Formula & Space group & Functional & Result \\
\hline
tin niobium sulfide (SnNb$_{6}$S$_{14}$) & R3 & r2SCAN+rVV10 & volume of the unit cell (hexagonal axes, Z = 3) 1266 Å³; volume per atom 20.10 Å³ \\
Hf1 Se4 Te1 & C2/m & HSE06+D3 & conventional cell volume 323.0 Å³; number of formula units Z 2 \\